Simulation summary

Crystal	Space group	Functional	Largest linear electro-optic coefficient [pm/V]	Maximum electro-optic figure of merit n³r [pm/V]	Largest electro-optic n³r normalised to the permittivity along the field [pm/V]
hexagonal MoW₂S₆	P6̄m2	r2SCAN and r2SCAN+rVV10	0.28	13.7	1.06
hexagonal Y₆Sr₂BaO₁₂	P6̄	r2SCAN meta-GGA	0.57	4.34	0.19
orthorhombic BaSi₆N₈	Imm2	r2SCAN meta-GGA	0.81	7.87	0.71
orthorhombic SnAl₄O₇	Pmn2₁	r2SCAN meta-GGA	2.41	12.5	1.93
Hg2GeSe4	I-4	r2SCAN and r2SCAN+rVV10	11.0	329	16.9
monoclinic AlGaS₃	Cc	r2SCAN meta-GGA	1.62	17.9	2.26
C11H10Cl2N4OZn	Fdd2	r2SCAN and r2SCAN+rVV10	3.87	17.6	4.52
trigonal NbAl₃Sr₃Si₂O₁₄	P321	r2SCAN meta-GGA	0.70	3.74	0.36
lisiguangite (PtCuBiS₃)	-	r2SCAN meta-GGA	3.76	261	8.66
rhombohedral MoNa₃O₃F₃	R3	r2SCAN meta-GGA	3.56	12.1	2.02
LaPdSbO6	P312	r2SCAN meta-GGA	1.86	22.3	1.46
hexagonal tungsten diselenide	P6̄m2	r2SCAN and r2SCAN+rVV10	0.23	12.7	0.89
orthorhombic germania	Pna2₁	r2SCAN meta-GGA	1.44	6.33	1.22
monoclinic AlNdBa₂O₅	P2₁	r2SCAN meta-GGA	5.73	40.8	1.31